Calculations on cubic Si(110) with an orthorhombic Sc₂Se₃(001) overlayer with r2SCAN+rVV10 yield a W_sep of 1.40 J/m2, a shortest film–substrate distance of 2.38 Å and an interface dipole of -0.789 eV.
With r2SCAN+rVV10, we obtain for cubic ThTe(110) with a hexagonal WN(101̄0) overlayer a W_sep of 2.52 J/m2, a shortest film–substrate distance of 2.44 Å and a work function difference (WN minus ThTe) of 2.48 eV.
Calculations on cubic ZnS(110) with a tetragonal CuGaS₂(110) overlayer with r2SCAN+rVV10 yield a W_sep of 1.31 J/m2, a shortest film–substrate distance of 2.28 Å and an interface dipole of 0.164 eV.
Calculations on orthorhombic Ni₂Ge(100) with a cubic CoSi₂(110) overlayer, lattice match 2 with r2SCAN+rVV10 yield a W_sep of 2.97 J/m2, a shortest film–substrate distance of 2.10 Å and a work function difference (CoSi₂ minus Ni₂Ge) of 0.166 eV.
With r2SCAN+rVV10, we obtain for cubic CdS(110) with a hexagonal InGaO₃(112̄0) overlayer a W_sep of 1.03 J/m2, a shortest film–substrate distance of 2.23 Å and an interface dipole of -0.769 eV.
With r2SCAN+rVV10, we obtain for Pm-3m CsPbBr3(100) on R-3c Al2O3(0001) a W_sep of 0.969 J/m2, a shortest film–substrate distance of 2.42 Å and an interface dipole of 0.592 eV.
With r2SCAN+rVV10, we obtain for Fddd Sc2Se3(001) on Pnma MoO3(100) a W_sep of 0.47 J/m2, a shortest film–substrate distance of 2.25 Å and an interface dipole of -1.04 eV.
Calculations on R-3 MgTiO3(10-14) on F-43m InP(110) with r2SCAN+rVV10 yield a W_sep of 0.64 J/m2, a shortest film–substrate distance of 2.16 Å and an interface dipole of -0.42 eV.
With r2SCAN+rVV10, we obtain for orthorhombic GeAsSe(001) with a trigonal MgI₂(0001) overlayer a W_sep of 0.196 J/m2, a shortest film–substrate distance of 3.76 Å and an interface dipole of -0.0959 eV.
Calculations on P41212 Ti5Si4(001) on F-43m HoAuSn(100) with r2SCAN+rVV10 (remark: this method failed a lab check: work of separation) yield a W_sep of 2.88 J/m2.
Calculations on orthorhombic ScAlN₂(110) [wurtzite (10-10)] with a cubic YN(100) overlayer, lattice match 3 with r2SCAN+rVV10 yield a W_sep of 1.50 J/m2, a shortest film–substrate distance of 2.08 Å and an interface dipole of -0.407 eV.
With r2SCAN+rVV10, we obtain for Pm-3m Ca3BiN(110) on Pmc21 ScAlN2(110) [wurtzite (10-10)] a W_sep of 1.44 J/m2, a shortest film–substrate distance of 2.38 Å and an interface dipole of -0.0716 eV.